## Eu2RhH4 [I4/mmm]
r²SCAN results
unit-cell volume (Z = 2): 182.6 Å³

## wurtzite-derived Mg2PN3
MACE-MPA-0 (machine-learned potential) results
unit-cell volume (Z = 4): 265.1 Å³
volume per atom: 11.05 Å³

## Sc4Si3Ge [Cm, #8]
r²SCAN results
unit-cell volume: 293.9 Å³
number of formula units Z: 2

## RbKSiF2Cl4 [Cm, #8]
GGA-PBEsol results
unit-cell volume (18 atoms): 426.0 Å³

## LiRuCd2 [Fm-3m]
PET-OMAD-S (machine-learned potential) results
unit-cell volume (Z = 4): 259.4 Å³

## AuAgLu2Sr2S6 [Amm2, #38]
HSE results
unit-cell volume (24 atoms): 539.2 Å³

## AlCd2Li2P3 [Imm2, #44]
r²SCAN results
unit-cell volume (Z = 2): 307.7 Å³

## SrV(AsO4)2 [C2/m]
r2SCAN+U results
unit-cell volume: 325.0 Å³
number of formula units Z: 2

## Ga2S5 [I4/m, #87]
r²SCAN results
unit-cell volume (14 atoms): 297.4 Å³

## umangite (Cu3Se2)
PET-MAD-S 1.6 (machine-learned potential) results
unit-cell volume: 173.4 Å³
number of atoms in the cell: 10

## Ga2S2Se [Imm2, #44]
LDA results
unit-cell volume: 212.8 Å³
number of formula units Z: 2

## SrCuCd2F8 [Cmmm]
r²SCAN results
unit-cell volume (Z = 2): 368.5 Å³

## Zr4VTa3C4N4 [P3m1, #156]
GGA-PBEsol results
unit-cell volume: 183.2 Å³
number of formula units Z: 1
volume per atom: 11.45 Å³

## OsZr8Y7N16 [P-1, #2]
r²SCAN results
unit-cell volume (Z = 1): 412.2 Å³

## TaCoP [Pnma]
r²SCAN results
unit-cell volume (Z = 4): 149.8 Å³

## AlCrBa2O5 [Imma, #74]
PBE+U results
unit-cell volume: 519.1 Å³
number of formula units Z: 4

## ZnBi3PbLi3Cl16 [P-4, #81]
r2SCAN+rVV10 results
unit-cell volume (Z = 1): 572.2 Å³

## SnSi3O8 [Pmm2, #25]
MACE-MPA-0 (machine-learned potential) results
unit-cell volume: 220.8 Å³
number of formula units Z: 2

## AlNi3 [P-6m2, #187]
GGA-PBEsol results
unit-cell volume (4 atoms): 44.81 Å³
volume per atom: 11.20 Å³

## Ir2ZnSe4 [Fd-3m, #227]
r²SCAN results
unit-cell volume (56 atoms): 1158 Å³
volume per atom: 20.67 Å³

## MgTe [F-43m]
PBE+D3(BJ) results
unit-cell volume: 269.1 Å³
number of formula units Z: 4
volume per atom: 33.63 Å³

## Zn5CdO6 [Cm, #8]
PET-OMAD-S (machine-learned potential) results
unit-cell volume (Z = 2): 298.9 Å³

## SnHfSi2O8 [Imm2, #44]
GGA-PBEsol results
unit-cell volume (Z = 2): 242.1 Å³

## zinc-blende BeS [F-43m]
GGA-PBEsol results
unit-cell volume: 113.2 Å³
number of formula units Z: 4

## CuLiClBr [P3m1, #156]
optB88-vdW results
unit-cell volume: 88.34 Å³
number of formula units Z: 1
volume per atom: 22.08 Å³

## Ga3AlIn3SbAs6 [Cm, #8]
HSE results
unit-cell volume (28 atoms): 727.4 Å³

## PbSi3 [P3m1]
GGA-PBEsol results
unit-cell volume (12 atoms): 290.1 Å³

## Al2In4N5P [P3m1, #156]
rev-vdW-DF2 results
unit-cell volume: 183.5 Å³
number of formula units Z: 1

## Ba2SbBr [R-3m, #166]
r²SCAN results
unit-cell volume (hexagonal axes, Z = 3): 513.6 Å³

## RaPo [Fm-3m]
HSE results
unit-cell volume (Z = 4): 401.2 Å³

## hcp Pd [P63/mmc]
GGA-PBE results
unit-cell volume: 30.80 Å³
number of atoms in the cell: 2

## La5Sn3C [P63/mcm]
r²SCAN results
unit-cell volume (Z = 2): 550.3 Å³